First-principles data

Formula	Symmetry	Functional	Result
AuCd2Ga	R3m	DFT-PBEsol	elastic tensor component C44 4.19 GPa; intraband plasma frequency ωp (isotropic average) 7.396 eV; in-plane Drude plasma frequency 7.461 eV; Drude plasma frequency for light polarized along c 7.264 eV; direction-averaged ρλ 10.59 10⁻¹⁶ Ω m²; in-plane ρλ product 10.47 10⁻¹⁶ Ω m²
ordered ZnSe0.6Te0.4	C2/m	PET-OMAD-S (machine-learned potential)	lowest zone-center optical phonon frequency (negative if imaginary) 10.07 cm⁻¹
RuPd	P4/nmm	DFT (r2SCAN)	mean atomic volume 14.2 A^3/atom
ordered Cd0.2Zn0.8Te	P3m1	PET-OMat-S (machine-learned potential)	elastic tensor component C44 16.47 GPa; VRH Poisson's ratio 0.299; polycrystalline longitudinal sound velocity 3.485 km s⁻¹; aggregate shear-wave velocity VS 1.865 km s⁻¹; elastic Debye temperature θD 197.6 K